r²SCAN+U ΔSCF, scaled to measurement run on rhombohedral CaSnN2 [R-3m] finished: predicted lowest Ce³⁺ 4f → 5d excitation energy = 2.07 eV
r2SCAN run on K2(PF6)F2 [C2/m] finished: closest P–F contact distance = 1.60 angstrom, nearest-neighbour F–F distance = 1.97 angstrom, closest K–F contact distance = 2.59 angstrom
r2SCAN run on tetragonal Ti9ZnBi2 [P4/mmm] finished: average Bader volume of Ti = 14.9 Å³, average Bader volume of Zn = 21.8 Å³, average Bader volume of Bi = 29.9 Å³
HSE06 run on hexagonal lanthanum oxide [P-3m1], Hf replacing La complexed with Y replacing La (Hf(La)–Y(La)) finished: total magnetization for charge state q = +1 = 0 Bohr magnetons
r2SCAN run on orthorhombic BaAg3P [Cmcm], spin-restricted finished: ΔEf = -0.50 eV per atom
r²SCAN+rVV10 run on rhombohedral Ti4VTe8 [R-3m] finished: net magnetization = 0.07 μB per atom
r2SCAN run on tetragonal TiFe2Cd [P4/mmm] (remark: doubtful) finished: near-Fermi-level density of states (DOS, window half-width ≈ 0.2 eV) = 0.895 states/eV per atom, average vF = 2.849 10⁵ m/s, DOS spin polarization near EF = -46.16 %, shear modulus (VRH average) = 50.82 GPa, VRH-averaged elastic modulus E = 130.8 GPa, C11 = 140.6 GPa
r2SCAN run on cubic La4PtAl12 [Im-3m] finished: real dielectric function ε1(633 nm) = -2.9, absorptive part ε2 of the complex permittivity for 633 nm light = 27
r2SCAN run on monoclinic Ti4Ta2Ge3C3 [C2/c] finished: ρλ figure of merit along the worst transport axis = 18.1 ×10⁻¹⁶ Ω m²
r2SCAN run on HfAu2Zn [P63/mmc] finished: unscreened Drude plasma energy = 3.75 eV, lowest principal unscreened plasma frequency = 2.89 eV, lowest plasmon energy = 12.98 eV, solar absorptance αs (opaque) = 49 %, VLT (10 nm film) = 28 %, hyperbolic spectral bandwidth Δ(ħω) = 0.00 eV
r2SCAN run on YW3B4 [Pmm2] finished: principal component of the electric field gradient at the yttrium site = 4.49 ×10²¹ V/m², yttrium electric field gradient (EFG) asymmetry parameter = 0.66
r²SCAN+U run on cubic In3MoF6 [Fm-3m] finished: density ρ = 4.80 g/cm^3, signed distance to the hull of all other phases (positive above) = 147 meV atom⁻¹